r2SCAN meta-GGA gives BaSrS2 (R-3m) a net magnetic moment of 0.00 μB/formula unit.

DFT (PBEsol) gives CoNiCu (P3m1) (remark: other calculations of this phase find no net moment) a magnetic moment of 2.07 μB per formula unit.

r2SCAN meta-GGA predicts that Sc₅MgIn₃ (P6₃/mcm) has a total spin moment of 0.00 μB/formula unit.

r2SCAN meta-GGA gives IrPd₆Au₂Zn₉ (Cmmm) a total magnetic moment of 0.00 μB/formula unit.

r2SCAN meta-GGA gives Li₂MgTiO₄ (I4̄m2) a total magnetic moment per formula unit of 0.00 μB.

HSE06 hybrid DFT predicts that NaAgSe (P4/nmm) has a net moment per formula unit of 0.00 μB.

r2SCAN meta-GGA gives Li₃Rh₃Bi₄ (Fm3̄m) a magnetic moment per formula unit of 0.00 μB.

SCAN+rVV10 gives Ca₂CoCuO₄ (Cmmm) (remark: doubtful: the run may have ended in a false, metastable or unconverged electronic or spin state; another spin order may be lower) a net magnetic moment per f.u. of 3.15 μ_B.

DFT-LDA predicts that Mn5In (Cmmm) (remark: another spin order may be lower) has a magnetic moment per formula unit of 3.27 μB.

BEEF-vdW gives FeCoPt₄ (P2₁/m) (remark: another spin order may be lower) a net moment of 6.20 μB/formula unit.

r2SCAN meta-GGA predicts that NaLi₅Mn₃F₁₈ (C2) (remark: another spin order may be lower) has a magnetic moment of 8.99 μB per formula unit.

r2SCAN meta-GGA gives Co₂AlGe (P4/mmm) a net magnetic moment of 1.37 μB/formula unit.

DFT (PBEsol) gives Li₂NiAl (F4̄3m) a magnetic moment per formula unit of 0.00 μB.

r2SCAN meta-GGA predicts that InGaAl2P4 (Pmn21) has a magnetic moment of 0.00 μB per formula unit.

r2SCAN meta-GGA gives BaCaO2 (R-3m) a total magnetic moment of 0.00 μB/formula unit.

DFT (PBEsol) predicts that MnF₃ (Pm3̄m) has a total moment μ_tot of 4.0 μB per formula unit.